First-principles data

Cu3Au-type HfIr3, +1.5% shear, axes [001] and [110] | HISS | wavenumber of the lowest-lying optical phonon at the Brillouin zone centre (negative if imaginary) 147.1 1/cm
tetragonal YCo4Ga8 (space group I4/mmm) | r²SCAN | magnetization M 0.00 μB/atom
tetragonal calcium nickel nitride (space group P42/mmc) | anisotropic Eliashberg theory in PBEsol | anisotropic Eliashberg T_c 0.0 K
magnesium monoxide, defect pair of titanium on the magnesium site and the magnesium vacancy | PBE0 | binding energy (Ti(Mg) (q = +2) + V(Mg) (q = 0) ⇌ (Ti(Mg)–V(Mg)) (q = +2), isolated defects minus complex) 0.64 eV | binding energy (Ti(Mg) (q = +2) + V(Mg) (q = -1) ⇌ (Ti(Mg)–V(Mg)) (q = +1), isolated defects minus complex) 1.33 eV | binding energy (Ti(Mg) (q = +2) + V(Mg) (q = -2) ⇌ (Ti(Mg)–V(Mg)) (q = 0), isolated defects minus complex) 1.97 eV | binding energy (Ti(Mg) (q = +1) + V(Mg) (q = -2) ⇌ (Ti(Mg)–V(Mg)) (q = -1), isolated defects minus complex) 1.06 eV | binding energy (Ti(Mg) (q = 0) + V(Mg) (q = -2) ⇌ (Ti(Mg)–V(Mg)) (q = -2), isolated defects minus complex) 0.17 eV
BiZrIrO6 (space group P-31c) | r²SCAN | T_MF 280 K | Curie-Weiss temperature θ_CW 280 K | spin wave (SW) bandwidth W_SW 105 meV
orthorhombic In2AlN3(100) surface (space group Cmc21), In-terminated, with N beneath, from the bulk band edges | HSE06 | conduction band minimum below the vacuum level 3.76 eV
tetragonal AuBe12 (space group I4/mmm) | r²SCAN | electron occupation of the 5d subshell per gold atom 9.4 | barycentre of the filled part of the Au 5d band referenced to the Fermi energy -6.55 eV
Ba4Nb1.75Ta0.25O9 (space group P63/m), random alloy | HSE06 | calculated energy gap including spin-orbit interaction 5.18 eV | calculated band-gap bowing 0.20 eV
Pa-3 PdAs2(100) on I41/amd HfSiO4(110) | r²SCAN+rVV10 | shortest distance across the interface 1.97 Å | interface dipole -0.144 eV
triclinic TlSnVF6 (space group P1) | r²SCAN+U | saturation magnetisation μ_0M_s 0.16 T
orthorhombic BaNi2Ga3 (space group Cmcm) | r²SCAN | ε″ (interband, 0.5 eV) 79 | ε″ (interband, 0.75 eV) 49 | ε″ (interband, 1 eV) 29 | ε″ (interband, 1.25 eV) 24 | ε″ (interband, 1.5 eV) 18 | ε″ (interband, 2 eV) 16
Au3Ag3Al2 (space group P-62m), neutral Au-on-Ag antisite, 24-atom cell | r²SCAN | mean outward displacement of first-shell atoms from the defect site 0.003 Å | maximum host-atom displacement 0.049 Å
orthorhombic Ca2MgSb2 (space group Cmc21), conduction-band electrons | r²SCAN + SOC (remark: The undoped crystal's own electrons and holes change the coefficient by 10 μV/K or more up to 10¹⁸ per cm³ at 900 K, and the second set's often at heavier doping and lower temperature too. Those values hang on the gap, and on giving electrons and holes the same relaxation time. r2SCAN usually makes a gap too narrow. HSE06 gives these bands a gap of 0.85 eV) | Seebeck coefficient at 900 K and a carrier concentration of 1e+18 cm⁻³ -397 uV/K | Seebeck coefficient at 900 K and a carrier concentration of 1e+19 cm⁻³ -339 uV/K | Seebeck coefficient at 900 K and a carrier concentration of 1e+20 cm⁻³ -161 uV/K
cubic Fr2TlYbF6 (space group Fm-3m) | r²SCAN | convex hull distance ΔE_hull 0.0 meV/atom | ρ_calc 6.96 g/cm³ | E_form (SOC) -3.197 eV atom⁻¹
orthorhombic K2MnP2 (space group Ibam) | r²SCAN | volume per atom 27.6 Å3/atom
tetragonal MnPd3Ni12 (space group P4/mmm) | r²SCAN | magnetization M 0.86 μB/atom
hexagonal NbMoCN (space group P-6m2) | HSE06 | calculated band gap E_g 0.00 eV
rhombohedral Mg2FeRuO6 (space group R3) | r²SCAN+U | compression modulus 181 GPa
TbCr4Al8 (space group I4/mmm), (101) surface, ending in TbCr2Al2 over Al | r²SCAN | E_vac − E_F 3.88 eV
orthorhombic Au4InSnBi2 (space group Imma) | r²SCAN | Au-5d N(E_F) per eV per Au atom 0.090 | In-5s N(E_F) per eV per In atom 0.11 | In-5p N(E_F) per eV per In atom 0.42 | Sn-5s N(E_F) per eV per Sn atom 0.071 | Sn-5p N(E_F) per eV per Sn atom 0.55 | Bi-6s N(E_F) per eV per Bi atom 0.022
BiCu15CdZn8Ge7S32 (space group P-4) | r²SCANh | formation energy per atom -0.59 eV atom⁻¹
La2GaSi2 (space group C2/m) | r²SCAN | volume per atom 24.3 Å3/atom
orthorhombic PdAsS (space group Pbcn) | HSE06+D3 | calculated band gap E_g 1.49 eV
SmMn(SeO3)2Cl (space group P-1) | r²SCAN+U | Sm root mean square displacement (1D RMSD) at 298 K 0.085 Å | Mn root mean square displacement (1D RMSD) at 298 K 0.105 Å | Se root mean square displacement (1D RMSD) at 298 K 0.093 Å | Cl root mean square displacement (1D RMSD) at 298 K 0.116 Å | O root mean square displacement (1D RMSD) at 298 K 0.115 Å
rock-salt TlCl (space group Fm-3m), -2% biaxial strain in the (110) plane | PET-OMat-S (machine-learned potential) | strain energy per atom 2.478 meV/atom | mean in-plane normal stress in the tension-positive convention -0.594 GPa
tetragonal SrCaW2O8 (space group I-4m2) | HSE06 | calculated band gap E_g 6.09 eV
Cs3NaMg2Pb2 (space group Pm) | r²SCAN shifted to the HSE06 gap + SOC | long-wavelength refractive index 3.71 | high-frequency dielectric constant 13.8 | index of refraction at 589 nm 2.76 | long-wavelength refractive-index anisotropy 0.899 | birefringence Δn at 589 nm 0.535 | direct absorption edge (α = 1 μm⁻¹) 0.48 eV
tetragonal Sr2SeTe (space group P4/mmm) | vdW-DF2 | volume per atom 36.6 Å3/atom
zircon scandium orthovanadate | r²SCAN shifted to the HSE06 gap | direct absorption edge (α = 1 μm⁻¹) 4.66 eV | calculated energy difference ΔE (absorption onset minus band gap) 0.50 eV | direct absorption edge (α = 10 μm⁻¹) 5.03 eV | direct contribution to the absorption coefficient at 589 nm 0.00 per μm | limiting efficiency of a 0.5-micrometre-thick solar cell based on the direct absorption spectrum 0.0 %
Nb3V2Ge (space group C2/c) | r²SCAN | volume per atom 15.9 Å3/atom
cubic Ta2WMn (space group Fm-3m) | r²SCAN | magnetization M 0.17 μB/atom
rhombohedral CdAl4Sb4S (space group R3m) | r²SCAN+rVV10 and r²SCAN | single-crystal elastic constant C11 102 GPa | single-crystal elastic constant C12 36.9 GPa | single-crystal elastic constant C13 32.0 GPa | single-crystal elastic constant C33 109 GPa | single-crystal elastic constant C44 24.6 GPa | single-crystal elastic constant C14 -8.7 GPa